DFT results

NiInF6 (No. 2) by r²SCAN+U => bulk modulus 39 GPa
Cu2BeSnS4 (No. 121) by r²SCAN => bulk modulus 83 GPa
Fe2Be (No. 63) by PBEsol => bulk modulus 184 GPa
Ti4Co2Al5 (No. 10) by r²SCAN => bulk modulus 125 GPa
Zr3Ag4 (I4/mmm) by r²SCAN => bulk modulus 118 GPa
ordered Cs0.5Na0.5InSi (No. 99) by PBEsol => bulk modulus 21 GPa
W2OsB2 (No. 58) by r²SCAN => bulk modulus 365 GPa
Mg4Ag11Be (No. 99) by r²SCAN => bulk modulus 89 GPa
Cr2ZnC (No. 194) by r²SCAN => bulk modulus 150 GPa
SrRhZnSn2 (P4/nmm) by r²SCAN => bulk modulus 72 GPa
SnBrI3 (No. 4) by r²SCAN+D3(BJ) => bulk modulus 5 GPa
YZn2Ga (No. 63) by r²SCAN => bulk modulus 84 GPa